With r2SCAN+rVV10, we obtain for Tl2Hg2Cd4Te7 in Cm a unit cell volume of 1027 Å³, a number of atoms in the cell of 30 and a volume per atom of 34.24 Å³.
Calculations on MnFeSe2 in R3m with DFT (r2SCAN) yield a unit cell volume (hexagonal axes, 12 atoms) of 284.6 Å³.